orthorhombic barium carbonate (001)/hexagonal gallium nitride (10$\bar{1}$0) heterostructure; r2SCAN+rVV10 with HSE06 band edges; hole barrier from the film into the substrate -1.35 eV; electron barrier from the substrate into the film 1.71 eV
HfPd9Sn2 (P4/mmm); r²SCAN; average interband contribution to Im(ε) in the 800–2500 nm range 39
La3ZnAlS7 (P63), holes; HSE06 + spin-orbit coupling; maximum S²σ/τ at 300 K 6.7 ×10¹⁰ W/(m K² s); maximum S²σ/τ at 600 K 17 ×10¹⁰ W/(m K² s); maximum S²σ/τ at 900 K 23 ×10¹⁰ W/(m K² s)
Bi$_{2}$HfMgNi$_{2}$ (I$\bar{4}$2d), temperature: 600 K; r²SCAN; lattice contribution to the thermal conductivity along a within one grain of size 100 nm 2.6 W/mK; intragranular κ$_{lat}$ along the b axis (grain size 100 nm) 2.6 W/mK; phonon thermal conductivity in the c direction inside one 100 nm grain 2.2 W/mK
Co$_{4}$CuNi$_{8}$ (C2/m); r2SCAN + spin-orbit coupling; spin-only saturation magnetization μ₀M_s 1.12 T
Fe$_{2}$TaTe$_{3}$ (P2$_{1}$/m), temperature: 300 K; r2SCAN+rVV10; frequency at 50% cumulative lattice thermal conductivity for 100 nm grains 38 cm-1; frequency at 90% cumulative lattice thermal conductivity for 100 nm grains 78 cm-1
BrCdCl$_{2}$K (P4/mmm); PET-OMAD-S+D3(BJ) (machine-learned potential); shear modulus (VRH average) 14.20 GPa; VRH-averaged elastic modulus E 37.58 GPa; stiffness matrix element C11 70.22 GPa; stiffness matrix element C12 19.86 GPa; stiffness matrix element C13 18.36 GPa; stiffness matrix element C33 66.05 GPa
La4FeCl5 (C2/m); r2SCAN+rVV10; electron occupation of the 5d subshell per lanthanum atom 1.9; band center ε_5d − E$_{F}$ of occupied La states -2.61 eV; electron occupation of the 4f subshell per lanthanum atom 0.2; band center ε_4f − E$_{F}$ of occupied La states -2.39 eV; electron occupation of the 3d subshell per iron atom 6.8; band center ε_3d − E$_{F}$ of occupied Fe states -1.74 eV
stannous phosphate(10$\bar{2}$) (P2$_{1}$/c), terminated by O over O and 2 Sn, from the bulk band edges; r²SCAN; conduction band minimum below the vacuum level 2.6 eV
cubic zinc sulfide (110)/tetragonal magnesium hydride (100) heterostructure; r2SCAN+rVV10 with HSE06 band edges; hole barrier from the film into the substrate 1.32 eV; electron barrier from the substrate into the film -0.156 eV
gamma-yttrium pyrosilicate, Cl replacing O (ClO), 4e position (0.29, 0.55, 0.14), grown under conditions most conducive to this defect; r2SCAN with HSE06 band edges; defect formation energy at the valence band maximum (q = +1) -2.60 eV; defect formation energy at the valence band maximum (q = 0) 3.14 eV; defect formation energy at the valence band maximum (q = -1) 7.80 eV
AgInTe$_{4}$Zn$_{2}$ (I$\bar{4}$2m), vacancy on the Te sublattice (VTe), at the defect's most favorable μ limit; r2SCAN+rVV10 with HSE06 band edges; defect formation energy at the valence band maximum (q = +2) 1.54 eV; defect formation energy at the valence band maximum (q = +1) 1.95 eV; defect formation energy at the valence band maximum (q = 0) 1.97 eV; defect formation energy at the valence band maximum (q = -1) 3.40 eV; defect formation energy at the valence band maximum (q = -2) 4.56 eV
CCo$_{2}$GaLa (Cmcm); r²SCAN; magnitude of e²qQ/h at the Co site 24.0 MHz; maximum cobalt nuclear quadrupole resonance (NQR) frequency 5.01 MHz; electric field gradient V$_{zz}$ at Ga 7.37 ×10²¹ V/m²; Ga quadrupolar asymmetry parameter η$_{Q}$ 0.53; magnitude of e²qQ/h at the Ga site 30.5 MHz; maximum gallium nuclear quadrupole resonance (NQR) frequency 15.9 MHz
Al$_{2}$Co$_{4}$MnSc(111) (P4/mmm); PBEsol; work function φ 4.2 eV
Al$_{10}$BaNi$_{8}$ (P4/mmm); r²SCAN; formation energy -0.5 eV atom⁻¹
indium iodate (P6$_{3}$); r²SCAN; K/G 1.98; v$_{l}$ 3.07 km/s; shear sound velocity 1.69 km/s; average acoustic velocity 1.88 km/s; Debye temperature θ$_{D}$ 221 K; κ$_{min}$ 0.56 W/mK